[r²SCAN+DMFT at 600 K] CaV2O5 [No. 59]: proportion of states on the magnetic ions at that gap's poorer edge = 84 %